According to EAM (force field), Pt3Al (space group P-6m2) (remark: doubtful: it relaxed to a cell whose proportions differ from the given one's by over 8%) has a cell volume (4 atoms) of 61.53 Å³.
At the DFT-r2SCAN level, NiPt2B2 (space group P63/mmc) shows a cell volume of 112.5 Å³ and a number of atoms in the cell of 10.